Calculations on ScGa [P4/mmm] with r2SCAN yield a real part of the dielectric function at 633 nm of 4.4 and an imaginary part of the dielectric function at 633 nm of 16.
Calculations on Cs₂LiPaSe₄ [P2/m] with r2SCAN+rVV10 yield a distance to the convex hull of 31 meV per atom, an energy of cohesion of 4.14 eV atom⁻¹, a ρ of 5.43 g/cm³ and an energy of formation including the spin-orbit interaction of -1.544 eV atom⁻¹.
Calculations on Ba₂BiZnO₆ [Fm3̄m] with r2SCAN yield a majority-minus-minority spin polarisation of the current of -94 %, a smallest principal plasma frequency of 2.33 eV, a max. eigenvalue of the ω_p tensor of 2.33 eV, a ρλ of 23.4 10⁻¹⁶ Ω m², a ρλ along the best axis of 23.4 10⁻¹⁶ Ω m² and a ρλ along the worst axis of 23.4 10⁻¹⁶ Ω m².
With r2SCAN+D4, we obtain for α-Bi₂Se₃ a lattice thermal conductivity along the most conductive direction at 300 K (dispersion-corrected r2SCAN) of 2.6 W m-1 K-1.